## NTiW in I4₁md
r2SCAN results
lowest optical phonon at the zone centre (negative if imaginary): 120.6 cm⁻¹

## C₂NbTi in P4/mmm
PBEsol results
bulk modulus: 296 GPa

## LaNiCu4 in Cmmm
r2SCAN results
energy of formation: -0.17 eV/atom
measured: LaNiCu4 (P6/mmm): formation enthalpy = -93.3 kJ/mol (298 K)

## Cu₂HfMgSe₄ in Pm, temperature: 600, doping: 20
r2SCAN results
computed band gap with spin-orbit coupling, negative for an overlap: 0.55 eV

## MoNbP₃Ta in P3m1
r2SCAN results
bulk modulus: 209 GPa

## CuAg3Br4 in Pm-3m
GFN1-xTB (tight binding) results
remark: doubtful: the cell and its end members may not have kept one structure
energy of mixing from AgBr and CuBr in the Fm-3m structure: 30.09 meV/atom

## Hf₂N₃Na in Cmcm
HSE06 results
computed band gap: 1.63 eV

## CaGa2O4 in Fd-3m
r2SCAN results
mean electron mass: 0.32 m_e

## gallium(III) antimonide-I, under biaxial strain of -1.2% in the (001) plane
PBEsol on HSE06 bands + spin-orbit coupling results
electron mobility at 300 K (mean over directions): 15480 cm²/(V s)
electron mobility at 300 K (in the strained plane, on average): 15930 cm²/(V s)
electron mobility at 300 K (normal to the strained plane): 14570 cm²/(V s)
hole mobility at 300 K (mean over directions): 2025 cm²/(V s)
hole mobility at 300 K (in the strained plane, on average): 2357 cm²/(V s)
hole mobility at 300 K (normal to the strained plane): 1360 cm²/(V s)
measured: unstrained GaSb (ZnS type, F-43m): electron mobility = 4000 cm²/(V s); unstrained GaSb (cubic, F-43m): hole mobility = 1400 cm²/(V s) (300 K)

## HgS₃TeZn₃ in Cm, +1.5% [001] uniaxial strain, lateral dimensions fixed
HSE06+D3(BJ)-ATM results
computed smallest direct gap: 0.878 eV

## Ba2ZrSnO6 in P4/mmm
r2SCAN, without spin-orbit coupling, averaged at 300 K results
mean hole mass: 1.99 mₑ

## zirconium dialuminide in P6/mmm
PBEsol results
bulk modulus: 113 GPa